First-principles data

1. amorphous ZrO2, O vacancy: HSE06 hybrid DFT (remark: this method missed its lab check; a learned potential made the glass; only 2 of 12 sites gave a value) standard deviation of the vertical 0 → -1 trap level above the valence band edge, taken over sites 0.03 eV, standard deviation of the vertical -1 → -2 trap level above the valence band edge, taken over sites 0.11 eV